PW91 run on zirconium vanadium fluoride ZrVF6 [Fm-3m] (remark: other calculations of this phase find no net moment) finished: total spin moment = 3.00 μB/formula unit
PBEsol+SOC run on neptunium fluoride NpF3 [P63/mmc] finished: total magnetic moment = 3.70 μB per formula unit
LAK run on Pt-Co-Ga compound PtCo3Ga4 [R3] (remark: another spin order may be lower) finished: net magnetic moment = 3.52 μB per formula unit
DFT (r2SCAN) run on Sc-Mg-Mn compound Sc6MgMn2 [Immm] finished: magnetic moment = 0.00 μB/formula unit
r2SCAN+rVV10 run on alpha-AgVO3 [C2/c] finished: magnetic moment = 0.00 μB/formula unit
LAK run on Mn-Cu-Zn compound Mn3CuZn4 [Cmmm] (remark: another spin order may be lower) finished: net magnetic moment = 10.46 μB per formula unit
LDA+U run on thulium iron silicide TmFe2Si2 [I4/mmm] finished: magnetic moment = 2.07 μB per formula unit
DFT (r2SCAN) run on Ir1 La3 O18 Si6 [P3] finished: magnetic moment per formula unit = 0.00 μB
DFT (r2SCAN) run on Fe2 Sb1 Te3 [Pm] finished: magnetic moment = 0.00 μB per formula unit
r2SCAN+U run on cobalt chromium fluoride CoCrF6 [I4/m] finished: magnetic moment = 1.00 μB/formula unit
DFT (r2SCAN) run on zirconium telluride ZrTe4 [I41/amd] finished: magnetic moment per formula unit = 0.00 μB
HSE06+D3 run on chalcopyrite CdSiAs2 finished: total magnetic moment per formula unit = 0.00 μB
r2SCAN+rVV10 run on Ca-Co-Sn compound CaCoSn [P4/nmm] finished: net magnetic moment = 0.00 μB per formula unit
DFT (r2SCAN) run on yttrium zirconium oxide Y4Zr3O12 [C2/m] finished: net moment = 0.00 μB/formula unit
r2SCANh run on CrVO4-type InPO4 [Cmcm] finished: total spin moment = 0.00 μB/formula unit
DFT (r2SCAN) run on Sc-Mg-Ag compound Sc2MgAg [P4mm] finished: magnetic moment = 0.00 μB/formula unit
r2SCAN+U run on manganese gallium oxide MnGa2O4 [C2/m] finished: magnetic moment = 0.00 μB/formula unit
DFT (r2SCAN) run on neodymium iron boride NdFe4B4 [P42/n] (remark: 4f moments left out) finished: total spin moment = 0.00 μB/formula unit
hybrid DFT (HSE06) run on ZnSeO3 [Pnma] finished: magnetic moment = 0.00 μB per formula unit
DFT (r2SCAN) run on C1 Hf3 N2 [Immm] finished: net magnetic moment = 0.00 μB per formula unit
DFT (r2SCAN) run on Se1 Te1 W1 [Pnma] finished: magnetic moment = 0.00 μB/formula unit
r2SCAN+U run on lanthanum cobalt rhodium oxide La2CoRhO6 [C2/m] finished: net magnetic moment = 4.0 μB/formula unit
DFT (r2SCAN) run on strontium tin oxide Sr2Sn3O8 [P63mc] finished: net moment per formula unit = 0.00 μB
DFT (r2SCAN) run on Zr8Cr2FePt [C222] (remark: another spin order may be lower) finished: total magnetic moment = 3.19 μB per formula unit